Computed values

Task: estimate the r2SCAN+rVV10 result for Ba3Au4P2 (C2/m).
Answer: stiffness coefficient c$_{44}$ 30.8 GPa, stiffness coefficient c$_{55}$ 34.2 GPa, stiffness coefficient c$_{66}$ 29.1 GPa, stiffness coefficient c$_{15}$ -7.6 GPa, stiffness coefficient c$_{25}$ -7.3 GPa and stiffness coefficient c$_{35}$ -9.5 GPa

Task: estimate the r2SCAN result for Al$_{13}$Pt$_9$Sr$_4$ (#187).
Answer: stiffness coefficient c$_{11}$ 171 GPa, stiffness coefficient c$_{12}$ 84.5 GPa, stiffness coefficient c$_{13}$ 88.3 GPa, stiffness coefficient c$_{33}$ 158 GPa and stiffness coefficient c$_{44}$ 45.2 GPa

Q: What does r2SCAN give for Ga$_3$Zn$_4$Mg$_2$ (#2)?
A: The stiffness coefficient c$_{24}$ is 2.7 GPa, the stiffness coefficient c$_{25}$ is 0.5 GPa, the stiffness coefficient c$_{26}$ is 0.2 GPa, the stiffness coefficient c$_{34}$ is 9.2 GPa, the stiffness coefficient c$_{35}$ is -0.2 GPa and the stiffness coefficient c$_{36}$ is 0.1 GPa.

Q: What does r2SCAN give for Mo$_2$W$_4$V (#2)?
A: The stiffness coefficient c$_{11}$ is 456 GPa, the stiffness coefficient c$_{12}$ is 208 GPa, the stiffness coefficient c$_{13}$ is 209 GPa, the stiffness coefficient c$_{22}$ is 465 GPa, the stiffness coefficient c$_{23}$ is 193 GPa and the stiffness coefficient c$_{33}$ is 461 GPa.

Q: What does r2SCAN give for Zn$_2$Ir$_2$NiCoTa$_2$ (#115)?
A: The stiffness coefficient c$_{11}$ is 357 GPa, the stiffness coefficient c$_{12}$ is 122 GPa, the stiffness coefficient c$_{13}$ is 218 GPa, the stiffness coefficient c$_{33}$ is 261 GPa, the stiffness coefficient c$_{44}$ is 115 GPa and the stiffness coefficient c$_{66}$ is 21.0 GPa.

Q: What does r2SCAN give for PdCuY$_2$O$_6$ (#14) (remark: elastically unstable)?
A: The stiffness coefficient c$_{44}$ is 92.9 GPa, the stiffness coefficient c$_{55}$ is 63.8 GPa, the stiffness coefficient c$_{66}$ is -9.1 GPa, the stiffness coefficient c$_{15}$ is -7.6 GPa, the stiffness coefficient c$_{25}$ is 1.9 GPa and the stiffness coefficient c$_{35}$ is 1.8 GPa.

Q: What does r2SCAN give for Sn$_2$Nb$_2$ZrHf (#107)?
A: The stiffness coefficient c$_{11}$ is 154 GPa, the stiffness coefficient c$_{12}$ is 135 GPa, the stiffness coefficient c$_{13}$ is 94.3 GPa, the stiffness coefficient c$_{33}$ is 245 GPa, the stiffness coefficient c$_{44}$ is 46.3 GPa and the stiffness coefficient c$_{66}$ is 128 GPa.

Q: What does r2SCAN give for In$_2$NiMg$_8$ (#71)?
A: The stiffness coefficient c$_{44}$ is 30.8 GPa, the stiffness coefficient c$_{55}$ is 18.3 GPa and the stiffness coefficient c$_{66}$ is 38.6 GPa.

Q: What does r2SCAN+rVV10 give for Y2Te3 (R-3)?
A: The stiffness coefficient c$_{15}$ is 0.1 GPa.

Task: estimate the r2SCAN result for Ni2FeSe4 (C2/m).
Answer: stiffness coefficient c$_{46}$ -2.4 GPa

Q: What does r2SCAN+rVV10 give for BaMgGeS4 (Fdd2)?
A: The stiffness coefficient c$_{44}$ is 15.7 GPa, the stiffness coefficient c$_{55}$ is 23.3 GPa and the stiffness coefficient c$_{66}$ is 16.1 GPa.

Task: estimate the r2SCAN result for RhTi$_2$Si$_2$ (#127).
Answer: stiffness coefficient c$_{11}$ 356 GPa, stiffness coefficient c$_{12}$ 129 GPa, stiffness coefficient c$_{13}$ 104 GPa, stiffness coefficient c$_{33}$ 272 GPa, stiffness coefficient c$_{44}$ 131 GPa and stiffness coefficient c$_{66}$ 136 GPa

Task: estimate the r2SCAN result for Hf$_2$Sc$_2$N$_3$ (#12).
Answer: stiffness coefficient c$_{46}$ 14.1 GPa

Task: estimate the r2SCAN result for NiAs-type PtSb (#194).
Answer: stiffness coefficient c$_{11}$ 180 GPa, stiffness coefficient c$_{12}$ 115 GPa, stiffness coefficient c$_{13}$ 103 GPa, stiffness coefficient c$_{33}$ 237 GPa and stiffness coefficient c$_{44}$ 24.6 GPa

Task: estimate the r2SCAN+rVV10 result for C$_{19}$H$_{16}$N$_2$OS (#1).
Answer: stiffness coefficient c$_{11}$ 14.9 GPa, stiffness coefficient c$_{12}$ 8.5 GPa, stiffness coefficient c$_{13}$ 9.6 GPa, stiffness coefficient c$_{22}$ 21.9 GPa, stiffness coefficient c$_{23}$ 7.9 GPa and stiffness coefficient c$_{33}$ 21.4 GPa

Q: What does r2SCAN give for Al$_5$ZnCu$_6$ (#71)?
A: The stiffness coefficient c$_{44}$ is 83.5 GPa, the stiffness coefficient c$_{55}$ is 4.4 GPa and the stiffness coefficient c$_{66}$ is 82.8 GPa.